DFT results

GaAg5Mn2 [#10] by r2SCAN => cell volume (Z = 2) 268.2 Å³
AlAgZr [#189] by OFR2 => cell volume (9 atoms) 165.2 Å³